First-principles data

Task: estimate the GGA-PBE result for silicon carbide in Pmma.
Answer: volume of the unit cell 43.53 Å³ and number of atoms in the cell 4

Task: estimate the r²SCAN result for Cd1 O6 Sr2 W1 in P2<sub>1</sub>/c.
Answer: cell volume V 273.2 Å³ and number of atoms in the cell 20

Task: estimate the r²SCAN result for rock-salt vanadium monocarbide in Fm-3m.
Answer: unit cell volume (Z = 4) 71.20 Å³

Q: What does r²SCAN give for Al4 Ba3 O9 in P-1?
A: The unit cell volume is 508.5 Å³ and the number of formula units Z is 2.

Task: estimate the r²SCAN+rVV10 result for C14H20O4 in P-1.
Answer: cell volume V 562.4 Å³, number of atoms in the cell 76 and volume per atom 7.400 Å³

Q: What does GGA-PBEsol give for Ga25 N25 Na9 in P3m1?
A: The unit cell volume (59 atoms) is 818.3 Å³ and the volume per atom is 13.87 Å³.

Q: What does r²SCAN give for Cl12 Mg7 S1 in R-3?
A: The conventional cell volume (hexagonal axes, 60 atoms) is 1319 Å³.

Task: estimate the GGA-PBEsol result for Al3 Nb1 Ni2 in P4/mmm.
Answer: volume of the unit cell (Z = 1) 79.39 Å³ and volume per atom 13.23 Å³

Q: What does r²SCAN give for Ca5Ag4 in C2/m?
A: The cell volume V (Z = 2) is 516.8 Å³.

Task: estimate the SOGGA result for Au2InSn2Sb in P-4m2.
Answer: cell volume (Z = 1) 145.9 Å³

Task: estimate the GGA-PBEsol result for Co4 Ni3 in P6<sub>3</sub>/m.
Answer: volume of the conventional unit cell (Z = 2) 145.3 Å³

Task: estimate the r²SCAN result for Ba2NbO4 in I4/mmm.
Answer: cell volume V (14 atoms) 225.3 Å³

Q: What does MACE-MPA-0+D3(BJ) (machine-learned potential) give for Bi2 O6 Pb1 Sn1 in R3?
A: The unit-cell volume (hexagonal axes, 30 atoms) is 475.0 Å³.

Q: What does SevenNet-l3i5 (machine-learned potential) give for Pb2 S1 Se2 Sn1 in Cm?
A: The volume of the unit cell is 339.7 Å³, the number of formula units Z is 2 and the volume per atom is 28.31 Å³.

Task: estimate the GGA-PBEsol result for Ir2Pt in I4/mmm.
Answer: conventional cell volume (6 atoms) 86.41 Å³

Q: What does GGA-PBEsol give for Bi1 K2 Sb1 Te4 in C2/m?
A: The unit cell volume (Z = 2) is 565.2 Å³.

Q: What does GGA-PBEsol give for As1 Ca3 Hg2 P3 in Cm?
A: The unit-cell volume is 393.9 Å³ and the number of formula units Z is 2.

Task: estimate the GGA-PBE result for Al3 Co4 Sm4 Sn1 in P6<sub>3</sub>mc.
Answer: unit cell volume 472.1 Å³ and number of formula units Z 2

Task: estimate the r²SCAN result for Ba3 Ca1 Hf2 O8 in P-3m1.
Answer: unit-cell volume 250.4 Å³, number of formula units Z 1 and volume per atom 17.88 Å³

Task: estimate the PET-MAD-S 1.6 (machine-learned potential) result for Nb5 Pb1 in Cmmm.
Answer: cell volume (Z = 2) 227.9 Å³

Q: What does r²SCAN give for Ba1 Ca1 F10 Lu2 in I4/mmm?
A: The unit-cell volume is 749.8 Å³ and the number of formula units Z is 4.

Q: What does r²SCAN give for Al1 Mn3 Sc2 in C2?
A: The cell volume V (Z = 2) is 211.8 Å³.

Q: What does r²SCAN give for Hf2NbO6 in P21/c?
A: The conventional cell volume is 442.4 Å³ and the number of atoms in the cell is 36.

Q: What does MACE-MPA-0 (machine-learned potential) give for As1 Au1 O4 in I-4?
A: The volume of the unit cell is 176.8 Å³ and the number of atoms in the cell is 12.

Task: estimate the r²SCAN result for CO2 in Ibam.
Answer: unit cell volume (Z = 12) 280.2 Å³

Q: What does r²SCAN+rVV10 give for Cl6 Cs1 Ir1 Sr1 in P312?
A: The volume of the unit cell (Z = 1) is 303.8 Å³ and the volume per atom is 33.76 Å³.

Q: What does SCAN+rVV10 give for 1T-PtS2 in P-3m1?
A: The unit cell volume is 56.70 Å³ and the number of formula units Z is 1.

Q: What does r²SCAN+rVV10 give for C6H8K2O8 in P21/c?
A: The conventional cell volume (48 atoms) is 449.3 Å³.

Q: What does PET-OMAD-S (machine-learned potential) give for C2 Nb1 Ta1 in P-6m2?
A: The cell volume V is 51.71 Å³ and the number of formula units Z is 1.

Task: estimate the GGA-PBEsol result for Co1 Ni3 in P6<sub>3</sub>/mmc.
Answer: unit cell volume 83.23 Å³ and number of atoms in the cell 8

Q: What does r²SCAN+U give for TiV2O7 in C2?
A: The volume of the unit cell is 717.6 Å³ and the number of atoms in the cell is 60.

Task: estimate the r²SCAN result for Ag1 Cu1 S2 Tl2 in Pccm.
Answer: unit cell volume 272.0 Å³ and number of formula units Z 2